Computed values

Compound; Symmetry; System; Functional; Remark; Result
orthorhombic Bi2NpO6; No. 58; -; HSE06 hybrid DFT; -; calculated band gap 2.92 eV
monoclinic Cu2Ag2Au5; No. 12; -; r2SCAN meta-GGA; -; "electrons per atom (filled shells, Cu 3d) 9.8; band centre from the Fermi level (filled shells, Cu 3d) -2.32 eV; electrons per atom (filled shells, Ag 4d) 9.9; band centre from the Fermi level (filled shells, Ag 4d) -4.77 eV; electrons per atom (filled shells, Au 5d) 9.8; band centre from the Fermi level (filled shells, Au 5d) -4.50 eV"
monoclinic W2V2Si3Ge; No. 6; on the lattice of W2Ti2Si3Ge; DFT (PBEsol); -; "electron-phonon coupling constant λ 0.482; electrons' mean free path at 300 K 3.825 nm"
hexagonal SrMg3Pd2; No. 191; -; r2SCAN meta-GGA; -; "field gradient Vzz (Pd) -4.70 ×10²¹ V/m²; field gradient's asymmetry (Pd) 0.61; quadrupole coupling size (Pd) 75.1 MHz; highest NQR line (Pd) 21.2 MHz"
hexagonal ErHg2; No. 191; -; r2SCAN meta-GGA; -; "net moment without 4f moments 0.20 μB per formula unit; magnetisation without 4f moments 0.033 T; spin polarisation at Fermi level percent without 4f moments 19"
tetragonal La2Zn4SnGe3; No. 115; -; r2SCAN meta-GGA; -; "width of hyperbolic range 0.00 eV; mean interband ε2 from 800 to 2500 nm 37"
monoclinic Pd4Pt2Sn; No. 12; -; r2SCAN meta-GGA; metallic, and in good metals electrons carry most of the heat; "bulk over shear modulus 3.73; longitudinal sound speed 4.36 km/s; transverse sound speed 1.94 km/s; mean sound speed 2.18 km/s; Debye temperature 260 K; minimum lattice thermal conductivity 0.73 W/(m K)"
trigonal Sr3Al3Si2SbO14; No. 150; -; optB88-vdW; doubtful; hole mass (harmonic mean over directions) 4.707 m_e